According to r2SCAN+rVV10, CsRbAu$_{4}$P$_{2}$ (No. 119) has an electron effective mass m* of 0.26 m0.

At the r²SCAN level, Ca$_{2}$AgWO$_{6}$ (No. 1) shows an electron effective mass m* of 3.70 m0.

According to TASK, Pb$_{4}$SnS$_{3}$Te$_{2}$ (No. 44) (remark: doubtful: the cells may differ in a second way, such as a distortion that only some of them made, so their differences needn't come from the stated change) has an electron effective mass m* of 0.20 m0.

At the r²SCAN level, Ga$_{3}$Al$_{2}$P$_{2}$Sb$_{3}$ (No. 8) shows an electron effective mass m* of 0.26 m0.

At the r2SCAN-L level, LaLu$_{3}$S$_{4}$F$_{4}$ (No. 44) shows an electron effective mass m* of 0.44 m0.

According to r²SCAN, AlScLa2S6 (P2_1/c, no. 14) has an electron effective mass m* of 1.20 m0.

At the r²SCAN level, ScAl3P4S12Se4 (P1) shows an electron effective mass m* of 0.91 m0.

At the r²SCAN level, La$_{6}$MnGe$_{2}$S$_{14}$ (No. 143) shows an electron effective mass m* of 1.40 m0.

At the r²SCAN level, Fr2Ag2TiTe4 (C222) shows an electron effective mass m* of 0.93 m0.

At the r²SCAN level, LiSb(BO$_{3}$)$_{2}$ (No. 14) shows an electron effective mass m* of 1.30 m0.

At the r²SCAN level, Na$_{2}$SrSnS$_{4}$ (No. 161) shows an electron effective mass m* of 0.46 m0.

According to r²SCAN, BaTi(PO4)2 (P-3m1) has an electron effective mass m* of 1.60 m0.

According to r²SCAN, CuRuO3F (P-1) has an electron effective mass m* of 1.40 m0.

According to r2SCAN+rVV10, C10H8AgN3O2 (P2/c) has an electron effective mass m* of 3.70 m0.

At the rVV10 level, Pb$_{3}$Zn$_{3}$Te$_{5}$Se (No. 8) (remark: doubtful) shows an electron effective mass m* of 0.21 m0.

According to r2SCAN+U, Na$_{4}$CrSbO$_{6}$ (No. 5) has an electron effective mass m* of 0.52 m0.

According to r2SCAN+rVV10, FrSnP (No. 186) has an electron effective mass m* of 0.18 m0.

According to r²SCAN, Ag4Cl3Br (I-42m) has an electron effective mass m* of 0.30 m0.

According to r2SCAN+rVV10, Na$_{2}$Ag$_{2}$ThTe$_{4}$ (No. 12) has an electron effective mass m* of 0.54 m0.

At the r²SCAN level, GaMo$_{4}$Te$_{4}$S$_{4}$ (No. 216) shows an electron effective mass m* of 9.40 m0.

At the r2SCAN+rVV10 level, TiSnS$_{3}$ (No. 62) shows an electron effective mass m* of 1.10 m0.

At the GGA-PBEsol level, Cs$_{2}$KAg$_{3}$O$_{6}$ (No. 12) (remark: doubtful) shows an electron effective mass m* of 1.06 m0.

At the r2SCAN+D3(BJ) level, C14H4S12 (P-1) (+3% uniaxial strain along [010]) (remark: doubtful: the cells may differ in a second way, such as a distortion that only some of them made, so their differences needn't come from the stated change) shows an electron effective mass m* of 2.46 m0.

At the r2SCAN+rVV10 level, C$_{3}$H$_{10}$NO$_{3}$P (No. 4) shows an electron effective mass m* of 1.20 m0.

At the r2SCAN+rVV10 level, C$_{6}$H$_{6}$NBr (No. 11) shows an electron effective mass m* of 4.20 m0.

At the r2SCAN+rVV10 level, Na3ZnIn3Cl8 (R-3m) shows an electron effective mass m* of 0.65 m0.

At the r2SCAN+U level, TiNb$_{3}$O$_{6}$ (No. 148) shows an electron effective mass m* of 3.60 m0.

According to r²SCAN, Cu$_{4}$(PO$_{4}$)$_{3}$ (No. 2) has an electron effective mass m* of 23.00 m0.

According to DFT-LDA, Zn$_{8}$Se$_{5}$Te$_{3}$ (No. 156) (remark: doubtful: the gap is so narrow that the bands may be inverted) has an electron effective mass m* of 0.07 m0.

According to HSE, PbCd$_{5}$Se$_{6}$ (No. 12) has an electron effective mass m* of 0.22 m0.

At the optB88-vdW level, Sr$_{2}$ScNbO$_{6}$ (No. 225) shows an electron effective mass m* of 0.59 m0.

At the HSE level, BaGaAlS$_{4}$ (No. 125) shows an electron effective mass m* of 0.39 m0.